{"formula": "TiO2-II", "sg": "Pbcn", "xc": "CHGNet 0.3.0+D3(BJ) (machine-learned potential)", "cell volume (12 atoms) [Å³]": 123.9}
{"formula": "NbO2", "sg": "Fddd", "xc": "PET-OMat-S (machine-learned potential)", "cell volume (Z = 8) [Å³]": 296.7}
{"formula": "NaV2O4", "sg": "Fd-3m", "xc": "r2SCAN", "cell volume (56 atoms) [Å³]": 620.7}
{"formula": "MnCoNi6", "sg": "P4/mmm", "xc": "MACE-MPA-0 (machine-learned potential)", "cell volume (8 atoms) [Å³]": 89.79}
{"formula": "LaAgNb4O12", "sg": "P2", "xc": "PBEsol", "cell volume [Å³]": 477.0, "number of formula units Z": 2}
{"formula": "BC2N", "sg": "P2221", "xc": "PBEsol", "cell volume [Å³]": 46.67, "number of atoms in the cell": 8, "volume per atom [Å³]": 5.834}
{"formula": "zinc-blende AlP", "sg": "F-43m", "xc": "TPSS", "cell volume (Z = 4) [Å³]": 165.5}
{"formula": "Y6InGe2Te3", "sg": "C2/m", "xc": "r2SCAN+rVV10", "cell volume [Å³]": 674.4, "number of atoms in the cell": 24}